Simulation summary

We ran r2SCAN meta-GGA on the (131) surface of Ba6O5F (space group C2/m) (ending in Ba6O5F over Ba6O5F) and found that its mean in-plane tensile surface stress is 1.5 N/m.